Computed values

1. tetragonal MgMnPd2 [P4/mmm]: r2SCAN manganese 3d occupation number per atom 5.4, manganese 3d band centre (filled states only, Fermi level at zero) -3.56 eV, palladium 4d occupation number per atom 9.5, palladium 4d band centre (filled states only, Fermi level at zero) -3.46 eV
2. tetragonal Ca2AuSb [P4/mmm]: r2SCAN+rVV10 gold 5d occupation number per atom 9.9, gold 5d band centre (filled states only, Fermi level at zero) -4.44 eV, antimony 5s occupation number per atom 1.8, antimony 5s band centre (filled states only, Fermi level at zero) -9.36 eV, antimony 5p occupation number per atom 4.6, antimony 5p band centre (filled states only, Fermi level at zero) -2.39 eV